DFT results

tetragonal Mn2Rb3F7 (I4/mmm); r²SCAN+U; mean Bader basin volume V_Bader of Rb: 24.6 Å³; mean Bader basin volume V_Bader of Mn: 9.7 Å³; mean Bader basin volume V_Bader of F: 15.2 Å³
BaEr2Te4 (Pnma); r²SCAN+rVV10; mean Bader basin volume V_Bader of Ba: 28.3 Å³; mean Bader basin volume V_Bader of Er: 17.0 Å³; mean Bader basin volume V_Bader of Te: 44.9 Å³
orthorhombic FeN2H4PO4 (Pccn); r2SCAN meta-GGA; mean Bader basin volume V_Bader of Fe: 7.9 Å³; mean Bader basin volume V_Bader of P: 2.8 Å³; mean Bader basin volume V_Bader of O: 15.0 Å³; mean Bader basin volume V_Bader of N: 11.6 Å³; mean Bader basin volume V_Bader of H: 2.9 Å³
monoclinic Zn6Au5Co (C2/m); r2SCAN meta-GGA; mean Bader basin volume V_Bader of Co: 13.2 Å³; mean Bader basin volume V_Bader of Au: 19.8 Å³; mean Bader basin volume V_Bader of Zn: 11.5 Å³
rhombohedral SnIr2RuSc4 (R-3m); r2SCAN meta-GGA; mean Bader basin volume V_Bader of Sc: 10.2 Å³; mean Bader basin volume V_Bader of Ru: 22.2 Å³; mean Bader basin volume V_Bader of Ir: 27.2 Å³; mean Bader basin volume V_Bader of Sn: 24.7 Å³
triclinic Ca(HSeO3)2·H2O (P-1); r2SCAN meta-GGA; mean Bader basin volume V_Bader of Ca: 11.7 Å³; mean Bader basin volume V_Bader of H: 1.6 Å³; mean Bader basin volume V_Bader of Se: 16.8 Å³; mean Bader basin volume V_Bader of O: 16.0 Å³
ZnFeSi4O10 (P4/ncc); r²SCAN+U; mean Bader basin volume V_Bader of Zn: 9.6 Å³; mean Bader basin volume V_Bader of Fe: 14.2 Å³; mean Bader basin volume V_Bader of Si: 2.7 Å³; mean Bader basin volume V_Bader of O: 15.8 Å³
rhombohedral Zn7Sr2 (R-3m); r2SCAN meta-GGA; mean Bader basin volume V_Bader of Sr: 19.2 Å³; mean Bader basin volume V_Bader of Zn: 19.6 Å³
triclinic C36H12F4N4 (P-1); r²SCAN+rVV10; mean Bader basin volume V_Bader of C: 9.5 Å³; mean Bader basin volume V_Bader of H: 6.7 Å³; mean Bader basin volume V_Bader of N: 22.9 Å³; mean Bader basin volume V_Bader of F: 14.4 Å³
monoclinic C5H12AlN (P21/c); r²SCAN+rVV10; mean Bader basin volume V_Bader of N: 12.5 Å³; mean Bader basin volume V_Bader of H: 8.4 Å³; mean Bader basin volume V_Bader of Al: 5.5 Å³; mean Bader basin volume V_Bader of C: 8.0 Å³
monoclinic FeSiP6 (C2/m); r2SCAN meta-GGA; mean Bader basin volume V_Bader of Fe: 10.3 Å³; mean Bader basin volume V_Bader of Si: 8.0 Å³; mean Bader basin volume V_Bader of P: 17.4 Å³
CrHf3S6 (R-3); r2SCAN meta-GGA; mean Bader basin volume V_Bader of Cr: 11.5 Å³; mean Bader basin volume V_Bader of Hf: 12.5 Å³; mean Bader basin volume V_Bader of S: 25.6 Å³
Sr3Te2Se (Immm); r²SCAN+rVV10; mean Bader basin volume V_Bader of Sr: 20.3 Å³; mean Bader basin volume V_Bader of Te: 51.8 Å³; mean Bader basin volume V_Bader of Se: 44.3 Å³
orthorhombic Ni5Mn (Cmmm); r2SCAN meta-GGA; mean Bader basin volume V_Bader of Mn: 10.0 Å³; mean Bader basin volume V_Bader of Ni: 11.2 Å³
orthorhombic Zn3Ni2Ba (Cmcm); r2SCAN meta-GGA; mean Bader basin volume V_Bader of Ba: 25.9 Å³; mean Bader basin volume V_Bader of Ni: 15.4 Å³; mean Bader basin volume V_Bader of Zn: 16.4 Å³
triclinic Sb11S18 (P1); r²SCAN+rVV10; mean Bader basin volume V_Bader of Sb: 21.2 Å³; mean Bader basin volume V_Bader of S: 27.8 Å³